Computed values

Zn2Mo3O8 (space group P63mc), electrons
functional: r²SCAN+U + SOC
remark: The electrons are so heavy that they may hop rather than move in bands, which the calculation assumes
Seebeck coefficient at 300 K (doping 1e+18 per cm³): -809 μV/K
Seebeck coefficient at 300 K (doping 1e+19 per cm³): -610 μV/K
Seebeck coefficient at 300 K (doping 1e+20 per cm³): -412 μV/K
Seebeck coefficient at 300 K (doping 1e+21 per cm³): -212 μV/K

AlAuAg2F6 (space group C2/m), holes
functional: r²SCAN + SOC
Seebeck coefficient at 300 K (doping 1e+18 per cm³): 755 μV/K
Seebeck coefficient at 300 K (doping 1e+19 per cm³): 557 μV/K
Seebeck coefficient at 300 K (doping 1e+20 per cm³): 361 μV/K
Seebeck coefficient at 300 K (doping 1e+21 per cm³): 182 μV/K

MgGa2Se2S2 (space group R-3m), electrons
functional: HSE06 + SOC
Seebeck coefficient at 300 K (doping 1e+18 per cm³): -277 μV/K
Seebeck coefficient at 300 K (doping 1e+19 per cm³): -110 μV/K
Seebeck coefficient at 300 K (doping 1e+20 per cm³): -32 μV/K

Ba2SiTe4 (space group P21/m), conduction electrons
functional: r²SCAN + SOC
Seebeck coefficient at 300 K (doping 1e+18 per cm³): -532 μV/K
Seebeck coefficient at 300 K (doping 1e+19 per cm³): -335 μV/K
Seebeck coefficient at 300 K (doping 1e+20 per cm³): -146 μV/K
Seebeck coefficient at 300 K (doping 1e+21 per cm³): -24 μV/K